Calculated properties

r2SCAN+rVV10 predicts that NaGaTe2 in I4/mcm has a total magnetic moment of 0.00 μB/formula unit.
r2SCAN+rVV10 gives LaPdSb in P6_3/mmc a total magnetic moment of 0.00 μB/formula unit.
PBEsol gives Li2La2Ti3O10 in I4/mmm a total magnetic moment of 0.00 μB/formula unit.
r2SCAN+rVV10 predicts that Sb3As in R3 has a total magnetic moment per formula unit of 0.00 μB.
r2SCAN+rVV10 predicts that Cd8Zn3IrTe12 in P1 has a net moment of 0.00 μB/formula unit.
r²SCAN gives IrGeAs in Pmn2_1 a magnetic moment of 0.00 μB/formula unit.
HSE06 gives Mn2ReCdGe2 in Cccm (remark: another spin order may be lower) a total magnetic moment of 7.47 μB/formula unit.
r²SCAN gives BaGaGe in P-6m2 a net magnetic moment of 0.00 μB/formula unit.